DFT results

At the PBEsol+DMFT level, orthorhombic CuMgRhZn (space group Pmmm) shows a largest screened d-shell local moment in the paramagnetic phase of 0.020 μ_B, a max. instantaneous d moment of 0.969 μ_B and a mass enhancement factor of 1.044.
At the DFT-HSE06 level, hexagonal BrClHTm (space group P63mc) (remark: 4f levels left out) shows a computed energy band gap of 5.1 eV.
At the r2SCAN+rVV10 level, triclinic C10H12IN3O (space group P-1) shows a H–O nearest-neighbor distance of 0.98 Å, a H–N nearest-neighbor distance of 1.03 Å, a C–H nearest-neighbor distance of 1.08 Å, a C–N nearest-neighbor distance of 1.34 Å and a H–I nearest-neighbor distance of 2.51 Å.
According to DFT-r2SCAN, orthorhombic Ag5Ni3 (space group Cmmm) has a Ni–Ag nearest-neighbor distance of 2.64 Å, a nearest-neighbour Ni–Ni distance of 2.64 Å and a nearest-neighbour Ag–Ag distance of 2.74 Å.
At the vdW-DF3-opt2 level, ZrAuIn (space group P63mc) shows a formation energy of -0.5 eV per atom.
According to r2SCAN+rVV10, monoclinic Bi2ClRhS4 (space group C2/m) has a ΔE_hull of 36 meV per atom, an atomization energy per atom of 3.69 eV per atom, a crystallographic density Dx of 6.42 g/cc and a ΔEf with SOC of -0.551 eV per atom.
According to r2SCAN+rVV10, P4/mbm Ta3B2(100) on R3m InGaZnO4(11-20) (remark: this method failed a lab check: work of separation) has a W_sep of 3.05 J m-2.
At the r2SCAN+U level, monoclinic Ca2CoO6Sb (space group P21/c) shows a Co 3d electron count per atom (filled states) of 6.8, a Co 3d-band center vs. VBM (occupied states) of -4.74 eV, a Sb 5s electron count per atom (filled states) of 0.7, a Sb 5s-band center vs. VBM (occupied states) of -7.98 eV, a Sb 5p electron count per atom (filled states) of 1.1 and a Sb 5p-band center vs. VBM (occupied states) of -4.54 eV.